- tetragonal Zr3Pt3Ge2C (space group I-4m2): DFT-HSE06 unit cell volume 331.0 Å³, number of formula units Z 2
- orthorhombic Ag2SiSe3 (space group Cmc21): r²SCAN+rVV10 unit cell volume 580.1 Å³, number of atoms in the cell 24
- ScAl5In2N8 (space group P2/m): DFT-PBEsol unit-cell volume (16 atoms) 155.9 Å³
- rhombohedral Ga7Sb2As5 (space group R3m): SevenNet-l3i5 (machine-learned potential) unit-cell volume (hexagonal axes, 42 atoms) 1064 Å³
- triclinic ordered Cs0.5Rb0.5Se3 (space group P1): PET-OMat-S (machine-learned potential) unit-cell volume (16 atoms) 596.5 Å³
- cubic IrPt3 (space group Pm-3m): DFT-r2SCAN unit-cell volume (Z = 1) 60.03 Å³, volume per atom 15.01 Å³
- cubic BAs (space group F-43m): PET-MAD-S 1.6 (machine-learned potential) cell volume (Z = 4) 109.6 Å³, volume per atom 13.70 Å³
- monoclinic Cd6TeS4Se (space group Cm): DFT-r2SCAN volume of the unit cell 657.7 Å³, number of formula units Z 2, volume per atom 27.40 Å³